Li4FeOsO6 (C2) / DFT (r2SCAN) (remark: another spin order may be lower) / magnetic moment per formula unit: 2.00 μB
WNi3Si4 (R3) / DFT (r2SCAN) / magnetic moment: 0.00 μB per formula unit
CaRuO3 (Pnma) / DFT (r2SCAN) / total magnetization: 2.0 μB per formula unit
BaSrCuO3 (Imm2) / DFT (r2SCAN) / magnetic moment: 0.00 μB/formula unit
Sr5Sb2O2 (Ima2) / r2SCAN+rVV10 / total magnetic moment: 0.00 μB/formula unit
Cs2PbVCl6 (Fm-3m) / DFT-PBE / net magnetic moment: 0.00 μB per formula unit
Ti3Nb2Sb (C2/m) / DFT (r2SCAN) / magnetic moment: 0.00 μB per formula unit
RbPt4P (P4/mmm) / DFT (r2SCAN) / magnetic moment per formula unit: 0.00 μB
TmTi31C32 (C2/m) / DFT (r2SCAN) (remark: 4f moments left out) / net magnetic moment: 0.00 μB/formula unit
Rb16Li8GaAl7H48 (C2/m) / r2SCANh / magnetic moment: 0.00 μB/formula unit
Sc2RhSi2 (C2/m) / DFT (r2SCAN) / total magnetic moment: 0.00 μB/formula unit
EuVSiO5 (P-1) / r2SCAN+U / magnetic moment: 0.00 μB per formula unit
K8CrO6 (P63cm) / DFT (r2SCAN) (remark: another spin order may be lower) / total magnetization: 2.00 μB per formula unit
Sr2NiO3Br (P4/nmm) / DFT (r2SCAN) (remark: another spin order may be lower) / net magnetic moment: 1.00 μB/formula unit
L11 NiCu / DFT-PBEsol (remark: doubtful) / total spin moment: 0.09 μB per formula unit
Zr2Be4H3 (P-6m2) / DFT-PBE / magnetic moment: 0.00 μB/formula unit
Zr5Ti4N10 (Cmc21) / DFT (r2SCAN) / total spin moment per formula unit: 0.00 μB
Ba3MoO6 (R-3) / r2SCAN+rVV10 / total spin moment: 0.00 μB/formula unit
Ag2MnSnS4 (I-4) / DFT (r2SCAN) / net magnetic moment: 0.00 μB/formula unit
YIn2N3 (Pmn21) / DFT (r2SCAN) / total magnetic moment: 0.00 μB per formula unit
PbIn16Se7S16 (Cmm2) / HSEsol / total magnetic moment: 0.00 μB/formula unit
Ta2Ti3C2N3 (P-6m2) / hybrid DFT (HSE06) (remark: another spin order may be lower) / magnetic moment per formula unit: 2.49 μB
Hf2NH2 (P-3m1) / DFT-PBEsol / magnetic moment: 0.00 μB/formula unit
CaH(BH4) (P3m1) / DFT (r2SCAN) / magnetic moment per formula unit: 0.00 μB